[r²SCAN] Ni4Mg8Y in I4/mmm, #139: single-crystal elastic constant C11 = 148 GPa, single-crystal elastic constant C12 = 34.0 GPa, single-crystal elastic constant C13 = 30.7 GPa, single-crystal elastic constant C33 = 147 GPa, single-crystal elastic constant C44 = 21.2 GPa, single-crystal elastic constant C66 = 18.2 GPa
[r²SCAN] AuNi5Se8 in F-43m, #216: single-crystal elastic constant C11 = 112 GPa, single-crystal elastic constant C12 = 71.5 GPa, single-crystal elastic constant C44 = 29.6 GPa
[r²SCAN] Rh3ZrSc2 in P4/mmm, #123: single-crystal elastic constant C11 = 169 GPa, single-crystal elastic constant C12 = 117 GPa, single-crystal elastic constant C13 = 150 GPa, single-crystal elastic constant C33 = 164 GPa, single-crystal elastic constant C44 = 52.8 GPa, single-crystal elastic constant C66 = 54.9 GPa
[r²SCAN] Ta9Pt2S6 in P-62m, #189: single-crystal elastic constant C11 = 198 GPa, single-crystal elastic constant C12 = 119 GPa, single-crystal elastic constant C13 = 104 GPa, single-crystal elastic constant C33 = 228 GPa, single-crystal elastic constant C44 = 69.0 GPa
[r²SCAN] YMnNiP2 in I-4m2: single-crystal elastic constant C11 = 238 GPa, single-crystal elastic constant C12 = 61.4 GPa, single-crystal elastic constant C13 = 71.0 GPa, single-crystal elastic constant C33 = 128 GPa, single-crystal elastic constant C44 = 64.1 GPa, single-crystal elastic constant C66 = 70.0 GPa
[r²SCAN] Al2Au3Ti in P6_3/mmc, #194: single-crystal elastic constant C11 = 216 GPa, single-crystal elastic constant C12 = 140 GPa, single-crystal elastic constant C13 = 99.7 GPa, single-crystal elastic constant C33 = 127 GPa, single-crystal elastic constant C44 = 34.1 GPa
[r2SCAN+rVV10 and r2SCAN] HgAg2GeTeS3 in Cm, #8: single-crystal elastic constant C46 = -0.7 GPa
[r2SCAN+U] ZnVF6 in P-1: single-crystal elastic constant C11 = 52.4 GPa, single-crystal elastic constant C12 = -8.1 GPa, single-crystal elastic constant C13 = 24.3 GPa, single-crystal elastic constant C22 = 54.1 GPa, single-crystal elastic constant C23 = 26.7 GPa, single-crystal elastic constant C33 = 96.1 GPa
[r²SCAN] IrPt2Ga8 in C2/m: single-crystal elastic constant C46 = -17.1 GPa
[r²SCAN] Ga2ZnPtLa in Imm2, #44: single-crystal elastic constant C44 = 44.0 GPa, single-crystal elastic constant C55 = 40.6 GPa, single-crystal elastic constant C66 = 28.0 GPa
[r²SCAN] CrIr2 in Pnma: single-crystal elastic constant C44 = 156 GPa, single-crystal elastic constant C55 = 184 GPa, single-crystal elastic constant C66 = 169 GPa
[r2SCAN+rVV10] Sc5Te6 in C2/m: single-crystal elastic constant C44 = 47.0 GPa, single-crystal elastic constant C55 = 48.8 GPa, single-crystal elastic constant C66 = 37.3 GPa, single-crystal elastic constant C15 = -16.9 GPa, single-crystal elastic constant C25 = 15.6 GPa, single-crystal elastic constant C35 = -0.6 GPa